Computed values

In3AlSbP3 [Pmm2] by rev-vdW-DF2 → unit cell volume 217.3 Å³, number of formula units Z 1, volume per atom 27.16 Å³
Ru2TbP2 [I4/mmm, #139] by DFT (r2SCAN) → unit-cell volume 156.2 Å³, number of atoms in the cell 10